r2SCAN meta-GGA run on NbAu4 (I4/mmm) finished: incompressibility = 162 GPa
r2SCAN meta-GGA run on Be2ZnHgS4 (P-42m), +1% biaxial strain in the (001) plane finished: low-frequency dielectric constant = 10.2
r2SCAN meta-GGA run on Ti2Si3C5 (P3m1) finished: mean atomic volume = 11.4 Å3/atom
r2SCAN+D3(BJ) run on HfZrTiSeS5 (Cm) finished: formation energy = -1.72 eV per atom
r2SCAN meta-GGA run on SrAg3Ga9 (C2/m) finished: Bader partial charge averaged over Sr sites = 1.36 e, Bader partial charge averaged over Ag sites = -0.34 e, Bader partial charge averaged over Ga sites = -0.04 e
r2SCAN meta-GGA run on Sr2Pt3Sn (R-3m) finished: incompressibility = 105 GPa
PET-MAD-S 1.6 (machine-learned potential) run on BaCdMgTe3 (Cmcm) finished: lowest optical-branch frequency at the BZ center (negative for an imaginary mode) = 35.15 1/cm
r2SCAN meta-GGA run on Zr2BC (Cmcm) finished: ρλ along the worst axis = 24.9 ×10⁻¹⁶ Ω m²
r2SCAN+U+rVV10 run on Cs3Cu2CdCl9 (C2/m) finished: ΔE_hull = 41 meV atom⁻¹, ρ = 4.07 g/cm3
r2SCAN meta-GGA run on CeCm5N6 (C2/m) finished: ρλ along the worst axis = 268 ×10⁻¹⁶ Ω m²
r2SCAN+rVV10 run on NbRh3(110) deposited on BaMg2As2(0001) finished: minimum interfacial distance = 2.43 Å, interface dipole potential step ΔV = 1.04 eV
HSE06 hybrid DFT run on diamond cubic silicon, Ga–Fe defect pair (Ga_Si–Fe_i) finished: Eb (> 0 is attractive) for EF at the VBM = 0.81 eV, Eb (> 0 is attractive) for EF at midgap = 0.58 eV, Eb (> 0 is attractive) for EF at the CBM = 0.17 eV, Eb (> 0 is attractive) for neutral defects = 1.31 eV
r2SCAN meta-GGA run on Zn2InGaO5 (P63/mmc) finished: frequency of the strongest IR mode = 347 1/cm, intensity of the strongest IR band = 1573 km/mol, sum of infrared (IR) band intensities = 5108 km/mol, highest infrared-active longitudinal optical mode frequency = 636 1/cm
r2SCAN+U run on Zn2VWO6 (P21/c) finished: mean atomic volume = 10.3 Å3/atom
rVV10 run on 1T-Sc2CCl2 (P-3m1) finished: lowest optical-branch frequency at the BZ center (negative for an imaginary mode) = 122.8 1/cm
r2SCAN+rVV10 run on Na2TlPuBr8 (P2/m) finished: calculated band-gap energy = 0.11 eV
r2SCAN+rVV10 run on AuInTe2 (I-42m) finished: calculated band-gap energy = 1.39 eV
r2SCAN meta-GGA run on Ca2Ir4ZnGa3 (P-4m2) finished: absorption cross section per unit volume of a small sphere in water from 400 to 700 nm = 16 μm²/μm³, absorption cross section per unit volume of a small sphere in water from 700 to 1350 nm = 5.0 μm²/μm³
r2SCAN meta-GGA run on WPd8 (I4/mmm) finished: D(EF) = 0.65 per eV per atom
r2SCAN meta-GGA run on MgIr2Be2 (P4/mbm) finished: elastic shear modulus = 108 GPa, elastic modulus = 274 GPa
r2SCAN meta-GGA run on Ti2NbRh3 (P4/mmm) finished: reflectance at 450 nm = 51 %, reflectance at 550 nm = 53 %, reflectance at 633 nm = 57 %, reflectance at 650 nm = 57 %
revPBE+D3 run on scheelite LLF finished: calculated min. direct gap = 7.73 eV [measured: band gap = 10.4 eV (scheelite, single crystal)]
r2SCAN meta-GGA run on NaSr3OsO6 (R-3c) finished: calculated band-gap energy = 1.54 eV
r2SCAN meta-GGA run on tellurium trioxide (TeO3) (Pnna) finished: frequency of the strongest IR mode = 428 1/cm, intensity of the strongest IR band = 459 km/mol, sum of infrared (IR) band intensities = 2854 km/mol, highest infrared-active longitudinal optical mode frequency = 844 1/cm
r2SCAN with spin–orbit coupling run on CsAlSiO4 (Pna21), electrons finished: thermoelectric power (TEP) at 900 K with doping of 1e+18 per cubic centimetre = -530 uV/K, thermoelectric power (TEP) at 900 K with doping of 1e+19 per cubic centimetre = -333 uV/K, thermoelectric power (TEP) at 900 K with doping of 1e+20 per cubic centimetre = -152 uV/K
r2SCAN+D4 run on Sb2AsS2 (C2/m) finished: particle elongation (Gibbs–Wulff construction) = 1.12, flatness of the minimum-surface-energy crystal shape = 1.88, area fraction of the dominant facet family in the Wulff shape = 40 %, mean surface energy of the equilibrium morphology = 0.39 J/m^2, 5 nm particle formation energy = -0.136 eV per atom, ECS sphericity = 0.86
r2SCAN meta-GGA run on Au2Ga2Sb (P63/mmc) finished: density of states N(E) averaged over approximately EF ± 0.2 eV = 0.311 states/eV per atom
r2SCAN+rVV10 run on Hg3Te2Cl2 (I213) finished: formation energy = -0.55 eV per atom
r2SCAN meta-GGA run on HfTi5C5 (C2/m), (001) surface, ending in TiC over C finished: work function φ = 4.22 eV
r2SCAN meta-GGA run on ZrTi2InC (P4/mmm) finished: mean Bader atomic volume of zirconium = 15.0 Å^3, mean Bader atomic volume of titanium = 12.0 Å^3, mean Bader atomic volume of indium = 29.1 Å^3, mean Bader atomic volume of carbon = 14.8 Å^3
vdW-DF-C09 run on Au2InBi (P4/mmm), uniaxial strain ε = -1.5% along [100] finished: density of states N(E) averaged over approximately EF ± 0.2 eV = 0.437 states/eV per atom, Fermi-surface average of vF = 9.851 10⁵ m/s
r2SCAN meta-GGA run on BaIn2ZrF8 (P2/m) finished: ΔE_hull = 141 meV atom⁻¹, cohesive energy per atom = 4.90 eV per atom, ρ = 4.49 g/cm3